compound  space group  theory  −ε1/ε2 at 633 nm  solar absorptance of an opaque sample [%]  T_lum (film thickness 10 nm) [%]  width of the hyperbolic region [eV]  average interband ε₂ between 800 and 2500 nm
AgBiGeTe3  Imm2  r²SCAN+rVV10  0.35  29  9  0.00  47